Within HSE06, rock-salt KF is found to have a theoretical E_g (direct) of 8.359 eV. In experiments on it, the band gap is 11.0 eV.
In2ScN3 (P-3m1) was studied in PBE, where its theoretical E_g (direct) equals 1.042 eV.